Crystal & Space group & Functional & Result \\
\hline
YIr3B4 & P63/m & r²SCAN & interband ε2 (3 eV) 17; interband ε2 (5 eV) 13 \\
ScMgZr2C & P4/mmm & r²SCAN & interband ε2 (3 eV) 12; interband ε2 (5 eV) 8.6 \\
CaMg3Al8 & P3m1 & r²SCAN & interband ε2 (0.5 eV) 210; interband ε2 (0.75 eV) 120; interband ε2 (1 eV) 67; interband ε2 (1.25 eV) 50; interband ε2 (1.5 eV) 40; interband ε2 (2 eV) 26 \\
Ti$_2$AlN & R$\bar{3}$m & r²SCAN & interband ε2 (3 eV) 15; interband ε2 (5 eV) 11 \\